Computed values

Task: estimate the r2SCAN+rVV10 with HSE06 band edges result for Mn on Zn's site in Zn4TeSe3 (R3m) (site 3a at 0 0 0.49).
Answer: unpaired electrons (charge 0) 5

Q: What does r2SCAN with HSE06 band edges give for carbon on the oxygen site in kieserite (MgSO4·H2O) (site 8f at 0.03 0.3 0.1)?
A: The unpaired electrons (charge +2) is 0.00, the unpaired electrons (charge +1) is 1, the unpaired electrons (charge 0) is 0.00, the unpaired electrons (charge -1) is 1 and the unpaired electrons (charge -2) is 0.00.

Task: estimate the r2SCAN with HSE06 band edges result for a barium-on-scandium antisite in double perovskite Ba2ScSbO6 (remark: further charges may be stable).
Answer: unpaired electrons (charge 0) 1 and unpaired electrons (charge -1) 0.00

Task: estimate the r2SCAN with HSE06 band edges result for a silicon-on-arsenic antisite in chalcopyrite CdSiAs2 (#122).
Answer: unpaired electrons (charge 0) 1 and unpaired electrons (charge -1) 0.00

Task: estimate the r2SCAN with HSE06 band edges result for zinc on the gallium site in berlinite-type GaPO4 (remark: further charges may be stable).
Answer: unpaired electrons (charge 0) 1 and unpaired electrons (charge -1) 0.00

Q: What does r2SCAN with HSE06 band edges give for C on O's site in Ag2SiO3 (P212121) (site 4a at 0.2 0.65 0.71)?
A: The unpaired electrons (charge +2) is 0.00, the unpaired electrons (charge +1) is 1, the unpaired electrons (charge 0) is 2 and the unpaired electrons (charge -1) is 1.

Q: What does r2SCAN with HSE06 band edges give for an oxygen-site vacancy in TiNb2O7 (#8) (site 2a at 0.54 0 0.55) (remark: further charges may be stable; By its imaginary polar vibration the perfect crystal would distort at 0 K, and these numbers are for the undistorted form)?
A: The unpaired electrons (charge +2) is 0.00 and the unpaired electrons (charge +1) is 1.

Q: What does r2SCAN+rVV10 with HSE06 band edges give for cobalt on the tin site in La3CuSnSe7 (#173)?
A: The unpaired electrons (charge +1) is 0.00, the unpaired electrons (charge -1) is 4 and the unpaired electrons (charge -2) is 3.

Task: estimate the r2SCAN with HSE06 band edges result for europium on the potassium site in K2Sn(NH2)6 (#148) (remark: further charges may be stable).
Answer: unpaired electrons (charge +2) 6, unpaired electrons (charge +1) 7 and unpaired electrons (charge 0) 8

Task: estimate the r2SCAN with HSE06 band edges result for oxygen on the fluorine site in α-YSF (#129).
Answer: unpaired electrons (charge +1) 0.00, unpaired electrons (charge 0) 1 and unpaired electrons (charge -1) 0.00

Task: estimate the r2SCAN with HSE06 band edges result for a zirconium-on-germanium antisite in K2ZrGe2O7 (#15).
Answer: unpaired electrons (charge +1) 1, unpaired electrons (charge 0) 0.00 and unpaired electrons (charge -2) 0.00

Q: What does r2SCAN with HSE06 band edges give for C on O's site in Si2ON2 (Cmc21)?
A: The unpaired electrons (charge +2) is 0.00, the unpaired electrons (charge +1) is 1, the unpaired electrons (charge 0) is 2, the unpaired electrons (charge -1) is 1 and the unpaired electrons (charge -2) is 0.00.